{"compound": "YScZn2", "space_group": "P4/mmm", "method": "r²SCAN", "Y-4d N(EF) per eV per Y atom": 1.24, "Sc-3d N(EF) per eV per Sc atom": 1.58, "Zn-3d N(EF) per eV per Zn atom": 0.022}
{"compound": "La3BiN", "space_group": "Pm-3m", "method": "r2SCAN+rVV10", "La-5d N(EF) per eV per La atom": 1.00, "La-4f N(EF) per eV per La atom": 0.16, "Bi-6s N(EF) per eV per Bi atom": 0.016, "Bi-6p N(EF) per eV per Bi atom": 0.16, "N-2p N(EF) per eV per N atom": 0.080}
{"compound": "Ir2AuGa2", "space_group": "P4/mbm", "method": "r²SCAN", "Ir-5d N(EF) per eV per Ir atom": 0.50, "Au-5d N(EF) per eV per Au atom": 0.14, "Ga-4s N(EF) per eV per Ga atom": 0.039, "Ga-4p N(EF) per eV per Ga atom": 0.30}
{"compound": "FeNiAl5", "space_group": "Amm2", "method": "r²SCAN", "Fe-3d N(EF) per eV per Fe atom": 0.58, "Ni-3d N(EF) per eV per Ni atom": 0.14, "Al-3p N(EF) per eV per Al atom": 0.090}
{"compound": "SrLaIn", "space_group": "P3m1", "method": "r²SCAN", "Sr-4d N(EF) per eV per Sr atom": 0.10, "La-5d N(EF) per eV per La atom": 0.18, "La-4f N(EF) per eV per La atom": 0.033, "In-5s N(EF) per eV per In atom": 0.008, "In-5p N(EF) per eV per In atom": 0.24}
{"compound": "Y6Co2Ge", "space_group": "Immm", "method": "r²SCAN", "Y-4d N(EF) per eV per Y atom": 0.69, "Co-3d N(EF) per eV per Co atom": 0.42, "Ge-4s N(EF) per eV per Ge atom": 0.019, "Ge-4p N(EF) per eV per Ge atom": 0.12}
{"compound": "Ni6Ga2B", "space_group": "Fm-3m", "method": "r²SCAN", "Ni-3d N(EF) per eV per Ni atom": 0.60, "Ga-4s N(EF) per eV per Ga atom": 0.014, "Ga-4p N(EF) per eV per Ga atom": 0.35, "B-2p N(EF) per eV per B atom": 0.18}
{"compound": "Zr2Ni3PtSi4", "space_group": "P-4m2", "method": "r²SCAN", "Zr-4d N(EF) per eV per Zr atom": 0.68, "Ni-3d N(EF) per eV per Ni atom": 0.42, "Pt-5d N(EF) per eV per Pt atom": 0.46, "Si-3p N(EF) per eV per Si atom": 0.15}
{"compound": "KHf2Te4", "space_group": "C2/m", "method": "r2SCAN+rVV10", "Hf-5d N(EF) per eV per Hf atom": 0.98, "Te-5s N(EF) per eV per Te atom": 0.004, "Te-5p N(EF) per eV per Te atom": 0.098}
{"compound": "ZrCu2Al2", "space_group": "P4/nmm", "method": "r²SCAN", "Zr-4d N(EF) per eV per Zr atom": 1.24, "Cu-3d N(EF) per eV per Cu atom": 0.12, "Al-3p N(EF) per eV per Al atom": 0.25}
{"compound": "BiIn2WO8", "space_group": "Cmmm", "method": "r²SCAN", "Bi-6s N(EF) per eV per Bi atom": 0.31, "Bi-6p N(EF) per eV per Bi atom": 0.019, "In-5s N(EF) per eV per In atom": 0.005, "In-5p N(EF) per eV per In atom": 0.010, "W-5d N(EF) per eV per W atom": 0.15, "O-2p N(EF) per eV per O atom": 0.11}
{"compound": "MnPdAs", "space_group": "Pnma", "method": "r²SCAN", "Mn-3d N(EF) per eV per Mn atom": 0.094, "Pd-4d N(EF) per eV per Pd atom": 0.21, "As-4s N(EF) per eV per As atom": 0.042, "As-4p N(EF) per eV per As atom": 0.32}